[rVV10] Ti3Te4S2 (space group P1): unit cell volume (9 atoms) = 232.1 Å³, volume per atom = 25.79 Å³
[r²SCAN] Rb3VO(CO3)(O2)2 (space group Cm): volume of the conventional unit cell (26 atoms) = 430.8 Å³
[r²SCAN] LaZrC (space group Pmmn): unit cell volume (Z = 2) = 135.4 Å³
[r²SCAN] Heusler Rh2MnSn (space group Fm-3m): unit cell volume = 245.0 Å³, number of formula units Z = 4
[LDA] germanium(IV) selenide (space group P-3m1): unit-cell volume (3 atoms) = 64.22 Å³
[r²SCAN] ScNb (space group Pm-3m): cell volume V = 42.38 Å³, number of formula units Z = 1, volume per atom = 21.19 Å³
[PBEsol] La2MnZnAs2O2 (space group P-4m2): unit-cell volume = 145.8 Å³, number of formula units Z = 1, volume per atom = 18.22 Å³
[r2SCAN+U] Li4Mn3O8 (space group R-3m): unit cell volume (hexagonal axes) = 415.4 Å³, number of atoms in the cell = 45
[r2SCAN+rVV10] C20H16O2 (space group P-1): cell volume V = 675.6 Å³, number of atoms in the cell = 76, volume per atom = 8.890 Å³
[r²SCAN] Li3ClI2 (space group Imm2): volume of the unit cell = 339.8 Å³, number of atoms in the cell = 12, volume per atom = 28.31 Å³
[r²SCAN] GdNiSb2 (space group P4/nmm): unit cell volume (8 atoms) = 180.7 Å³
[LDA] Zr2PbAsTe2 (space group P-4m2): cell volume V (Z = 1) = 136.3 Å³, volume per atom = 22.72 Å³